## Mg2SnSiO6 (R3)
DFT (PBEsol) results
electron effective mass m*: 0.37 mₑ